DFT results

crystal  symmetry  theory  volume [Å³ per atom]
RuCuLa2O6  P-1  r²SCAN+U  13